First-principles data

formula; symmetry; case; method; surface electron affinity [eV]; measured
diamond-cubic Ge; Fd-3m; (110) surface, ending in half a plane of Ge over Ge, from the bulk band edges; DFT-r2SCAN; 4.50; Ge (cubic, Fd-3m): surface electron affinity = 4.13 eV
KBiO2; C2/c; (100) surface, 9.6 Å film; DFT-HSE06; 2.71; -
(111)-oriented Cs₂ThI₆ surface; Fm3̄m, cubic; slab thickness = 20.6 Å; DFT-PBEsol; 2.80; -
(112̄0)-oriented SrAlSiH surface; P3m1, trigonal; slab thickness = 8.4 Å; HSEsol; 3.23; -
(001)-oriented Ba₅Sb₄ surface; Cmce, orthorhombic; top layer 2 Ba, then Sb, from the bulk band edges; r2SCAN+rVV10; 1.87; -
(112̄0)-oriented Li₂TaNbO₆ surface; R3, rhombohedral; top layer O, then O and O, from the bulk band edges; DFT-r2SCAN; 4.31; -
(011̄20)-oriented MgCd₄Se₅ surface; R3m, rhombohedral; top layer MgCd₄Se₅, then MgCd₄Se₅, from the bulk band edges; DFT-HSE06; 4.51; -
(010)-oriented Ti(CO₃)₂ surface; P2₁/c, monoclinic; top layer O, then Ti, from the bulk band edges; DFT-r2SCAN; 7.32; -